Calculated properties

We ran r2SCAN+rVV10 on trigonal NaLi2AcBi2 (space group P-3m1) and found that its heat of formation is -0.9 eV/atom.
We ran r2SCAN+rVV10 on monoclinic ordered K0.5Li1.5ThSe3 (space group C2/m) and found that its heat of formation is -1.7 eV/atom.
When monoclinic CuTa2(P2O7)3 (space group P21/c) is calculated with r2SCAN+U, the heat of formation is -2.5 eV/atom.
When tetragonal CrPd6Pt (space group P4/mmm) is calculated with DFT-r2SCAN, the heat of formation is -0.1 eV/atom.
We ran DFT-r2SCAN on chalcopyrite AgFeSe2 (space group I-42d) and found that its heat of formation is -0.3 eV/atom.
When Cd7Sn2 (space group P-31m) is calculated with MACE-MPA-0 (machine-learned potential), the heat of formation is 0.0 eV/atom.
We ran DFT-r2SCAN on monoclinic LiCu3Ru2O6 (space group C2/m) and found that its heat of formation is -1.1 eV/atom.
We ran r2SCAN+rVV10 on trigonal Sc2Te3 (space group P-31m) and found that its heat of formation is -1.4 eV/atom.
We ran r2SCAN+rVV10 on monoclinic ordered RhTeI0.5Br0.5 (space group Cm) and found that its heat of formation is -0.5 eV/atom.
When monoclinic Ra2Cu2NpSe5 (space group C2/m) is calculated with r2SCAN+rVV10, the heat of formation is -1.5 eV/atom.
When CsWF7 (space group Pa-3) is calculated with DFT-r2SCAN, the heat of formation is -3.0 eV/atom.
When monoclinic Tl2AgHgCl6 (space group C2/m) is calculated with r2SCAN+rVV10, the heat of formation is -0.9 eV/atom.
We ran DFT-r2SCAN on orthorhombic MgPtGa4 (space group Cmcm) and found that its heat of formation is -0.4 eV/atom.
When orthorhombic La2S2Te (space group Immm) is calculated with optB88-vdW (remark: doubtful: it includes the strain energy of another functional's geometry), the heat of formation is -2.1 eV/atom.
We ran DFT (LDA) on NaAuSe (space group Cmcm) (remark: doubtful: it relaxed to a cell whose proportions differ from the given one's by over 8%) and found that its heat of formation is -0.5 eV/atom.
We ran DFT-r2SCAN on trigonal Ba3Ga3SbSi2O14 (space group P321) and found that its heat of formation is -2.7 eV/atom.